DFT results

We ran DFT-r2SCAN on BaSr₂Mg₂In₂ (space group R3̄m, rhombohedral) and found that its avg. Bader charge (Ba) is 1.20 e, its avg. Bader charge (Sr) is 1.21 e, its avg. Bader charge (Mg) is 0.98 e and its avg. Bader charge (In) is -2.79 e.
When a Zr self-interstitial in NASICON-type RbZr₂(PO₄)₃ is calculated with DD-RSH-CAM (remark: further charges may be stable), the (3+/4+) level relative to the valence band maximum is 4.07 eV, the (3+/4+) level's depth below the conduction band minimum is 4.88 eV, the (2+/3+) level relative to the valence band maximum is 5.67 eV, the (2+/3+) level's depth below the conduction band minimum is 3.29 eV, the (+/2+) level relative to the valence band maximum is 6.47 eV and the (+/2+) level's depth below the conduction band minimum is 2.48 eV.
When a (100) slab of BaV(PO₄)₂ (space group C2/m, monoclinic) (outermost layer O, subsurface O, from the bulk band edges) is calculated with DFT-HSE06, the conduction band minimum below the vacuum level is 5.8 eV.
We ran r2SCAN+U on SrMnIrO6 (space group P312) and found that its distance to the convex hull is 0.0 meV/atom, its mass density is 5.96 g/cc and its formation energy per atom including spin-orbit coupling is -1.817 eV/atom.
When RbAlF4 (space group I4/mcm) is calculated with DFT-r2SCAN, the average electron effective mass is 0.52 m_0.
When n-type conduction in RhAsTe (space group P2₁3, cubic) is calculated with HSE06 + SOC, the S at carrier concentration 1e+18 cm⁻³ and T = 600 K is -735 μV K⁻¹, the S at carrier concentration 1e+19 cm⁻³ and T = 600 K is -539 μV K⁻¹, the S at carrier concentration 1e+20 cm⁻³ and T = 600 K is -342 μV K⁻¹ and the S at carrier concentration 1e+21 cm⁻³ and T = 600 K is -153 μV K⁻¹.
We ran WC on In substituting for Al in Ba2Pd6AlAs (space group R-3m) (1 in 4) and found that its density of electronic states g(E) within roughly 0.4 eV on either side of the Fermi level is 0.372 states/eV per atom.
When Cl at the S position in RbPt₂S₃ (space group R3̄m, rhombohedral) is calculated with DFT-HSE06, the (0/+) level relative to the valence band maximum is 1.15 eV, the (0/+) level's depth below the conduction band minimum is 1.02 eV, the (−/0) level relative to the valence band maximum is 1.83 eV and the (−/0) level's depth below the conduction band minimum is 0.34 eV.
We ran r2SCAN+rVV10 on Si(111) deposited on Al₅C₃N(0001), lattice match 2 and found that its interfacial work of separation is 1.24 J/m^2, its minimum atom–atom distance between film and substrate is 2.04 Å and its interfacial dipole energy is 1.52 eV.
We ran r2SCAN+rVV10 on Pa2Sn2Se7 (space group Imm2) and found that its Sn–Se nearest-neighbor distance is 2.73 Å and its Pa–Se nearest-neighbor distance is 2.81 Å.
When Nd₃FeO₆ (space group Cmc2₁, orthorhombic) (at 300 kelvin) is calculated with r2SCAN+U, the frequency ω at which the normalized cumulative κL reaches 50% is 49 cm-1 and the frequency ω at which the normalized cumulative κL reaches 90% is 137 cm-1.
When a (100) slab of TaMo₂B₂ (space group P4/mbm, tetragonal) (outermost layer Mo, subsurface B) is calculated with DFT-r2SCAN, the direction-averaged surface stress (tensile positive) is 3.1 N/m.
We ran RPA+ on HSE06's orbitals on interstitial N diffusion in MgO (rock-salt, q = -1) (remark: this method missed its lab check) and found that its migration barrier in all three dimensions is 1.28 eV.
We ran DFT-r2SCAN on YZr₂In (space group P4/mmm, tetragonal) and found that its free-carrier plasma energy without interband screening is 2.87 eV, its minimum unscreened plasma energy over polarizations is 2.76 eV, its first (lowest) plasmon energy is 14.33 eV, its localized surface plasmon resonance quality factor −ε1/ε2 at 633 nm is 0.40, its solar absorptance of an opaque sample is 39 % and its visible transmittance T_vis at a film thickness of 10 nm is 24 %.
We ran DFT-PBEsol on Ge₂SnS₂Se (space group P3m1, trigonal) and found that its elastic stiffness c44 is 40.96 GPa, its VRH Poisson's ratio is 0.239, its vL (polycrystal) is 4.169 km/s, its transverse sound velocity vt of the polycrystalline aggregate is 2.441 km/s and its Debye temperature from elastic wave velocities is 289.3 K.
When AgSbSCl₂ (space group Cmcm, orthorhombic) is calculated with r2SCAN+rVV10, the avg. Bader charge (Ag) is 0.54 e, the avg. Bader charge (Sb) is 1.47 e, the avg. Bader charge (S) is -0.75 e and the avg. Bader charge (Cl) is -0.63 e.